Computed values

| compound | symmetry | functional | result |
|---|---|---|---|
| ordered Na0.5Li0.5FeSi2O6 | C2 | r2SCAN+U | unit cell volume 425.2 Å³; number of atoms in the cell 40 |
| BaMo2O6 | P-31m | PET-OMat-S (machine-learned potential) | unit cell volume (Z = 1) 144.1 Å³ |